Simulation summary

Compound; Space group; System; Method; Remark; Result; lab value
CsRbHg4As2; Pmm2; -; SG4; -; E_form -0.09 eV per atom; -
wurtzite-stannite Cu2HgGeS4; Pmn21; -; hybrid DFT (HSE06); -; "calculated min. direct gap 1.19 eV; calculated electronic band gap E_g with SOC included 1.18 eV; calculated SOC-corrected minimum direct gap 1.18 eV"; band gap 1.6 eV (high-temperature orthorhombic)
(0001) Cu3VTe3Se surface; R3m; terminated by 3 Cu, with Se beneath, from the bulk band edges; hybrid DFT (HSE06); -; conduction band minimum below the vacuum level 4.96 eV; -
MgZnTe2; P-4m2; terbium replacing zinc; r2SCAN+rVV10 with HSE06 band edges; further charges may be stable; "number of unpaired electrons outside 4f shells in charge state +1 0.00; number of unpaired electrons outside 4f shells in charge state 0 1"; -
Ba2Ca2As2O; I4/mmm; -; DFT (r2SCAN); -; "calculated density 4.58 g/cc; formation energy with respect to competing phases -63 meV/atom; atomisation energy per atom 4.37 eV per atom"; -
CsScPo2; P63/mmc; -; r2SCAN+rVV10; -; "formation energy relative to the convex hull 0.0 meV/atom; atomisation energy per atom 3.69 eV per atom; calculated density 6.52 g/cc; energy of formation including the spin-orbit interaction -1.117 eV per atom"; -
LaScO3/KTaO3 on La0.5Bi0.5ScO3(001); -; -; a dielectric-dependent hybrid + spin-orbit coupling; this method failed a lab check: barrier for electrons; CBO (KTaO3 − LaScO3) -2.484 eV; -
V3B2/diamond(001) Schottky contact; -; -; DFT (r2SCAN); -; energy per unit interface area 3.88 J/m2; -
KPb2UBr8; P2/m; -; r2SCAN+U; -; "principal component of the electric field gradient at the potassium site 0.45 ×10²¹ V/m²; η_Q(K) 0.89; K NQCC (absolute value) 0.656 MHz; highest nuclear quadrupole resonance frequency of potassium 0.368 MHz; principal component of the electric field gradient at the lead site -7.89 ×10²¹ V/m²; η_Q(Pb) 0.37"; -
Co3O2F4; P21/c; -; r2SCAN+U; -; C46 -2.1 GPa; -
SrRu2Ga2B; P4/mmm; -; DFT (r2SCAN); -; "real part of the dielectric function at 633 nm 7.8; dielectric loss factor ε″ at 633 nm wavelength 11"; -
ThNiSnH2; P63/mmc; -; hybrid DFT (HSE06); -; calculated electronic band gap 0.00 eV; -
RuPtAl2; P4/mmm; -; DFT (r2SCAN); -; "plasma energy 4.97 eV; square root of the mean-square Fermi velocity 9.77 ×10⁵ m/s; ρ_0λ product 20.0 ×10⁻¹⁶ Ω m²; minimum plasma frequency 4.81 eV; highest plasma frequency ω_p in any direction 5.27 eV; ρλ product along the best axis 17.8 ×10⁻¹⁶ Ω m²"; -
K3TeO3F3; R3; -; DFT (PBEsol); doubtful: two programs disagree under PBEsol; volume per atom 17.2 Å³ per atom; -
Cs3RbCd2H8; P-3m1; -; DFT (r2SCAN); -; "principal component of the electric field gradient at the rubidium site -2.44 ×10²¹ V/m²; η_Q(Rb) 0.00; Rb NQCC (absolute value) 7.87 MHz; highest nuclear quadrupole resonance frequency of rubidium 3.94 MHz; principal component of the electric field gradient at the cadmium site -6.54 ×10²¹ V/m²; η_Q(Cd) 0.00"; -
Y2Si3; P-1; -; DFT (PBEsol); -; net spin moment 0.00 μ_B/atom; -
NiSe2; C2/m; +2.4% biaxial strain in the (001) plane; BLYP; -; density of electronic states g(E) within roughly 0.2 eV on either side of the Fermi level 0.558 states/eV per atom; -
Ag2HgGeTe2S2; Fmm2; -; r2SCAN + spin-orbit coupling; The undoped crystal's own electrons and holes change the coefficient by 10 μV/K or more up to 10¹⁹ per cm³ at 300 K, up to 10²⁰ at 600 K and up to 10²⁰ at 900 K, and the second set's often at heavier doping and lower temperature too. Those values, of which some even have their sign reversed, hang on the overlap, and on giving electrons and holes the same relaxation time. r2SCAN can close a real gap. HSE06 gives these bands a gap of 0.43 eV; "Seebeck coefficient along c at zero doping and T = 300 K -112 μV K⁻¹; Seebeck coefficient along c at zero doping and T = 600 K -139 μV K⁻¹; Seebeck coefficient along c at zero doping and T = 900 K -151 μV K⁻¹"; -
BaInPdCd; R3m; -; DFT (r2SCAN); -; volume per atom 28.8 Å³ per atom; -
MoWAl; Fmm2; -; hybrid DFT (HSE06); -; calculated electronic band gap 0.00 eV; -
Mn3P2; P42/mcm; -; r2SCAN+rVV10; -; "largest atom-resolved magnetic moment 3.78 Bohr magnetons; magnetization 0.00 T; lowest energy among non-FM spin configurations, referenced to FM -259.9 meV per magnetic atom"; -
Na2YHgF8; P-1; -; hybrid DFT (HSE06); -; calculated electronic band gap 2.15 eV; -
KTlAl2Cl8; R-3; -; hybrid DFT (HSE06); -; "calculated min. direct gap 6.61 eV; calculated electronic band gap E_g with SOC included 5.99 eV; calculated SOC-corrected minimum direct gap 6.04 eV"; -
amorphous Sc2O3; -; P on Sc's site, mean over sites; hybrid DFT (HSE06); "this method missed its lab check; a learned potential made the glass"; "vertical level position in the gap measured from E_V, charge change +1 to +2 1.61 eV; vertical transition level (+1 → +2), depth below the conduction band minimum 3.96 eV; vertical level position in the gap measured from E_V, charge change +1 to 0 4.96 eV; vertical transition level (+1 → 0), depth below the conduction band minimum 0.61 eV; vertical level position in the gap measured from E_V, charge change 0 to +1 0.66 eV; vertical transition level (0 → +1), depth below the conduction band minimum 4.82 eV"; -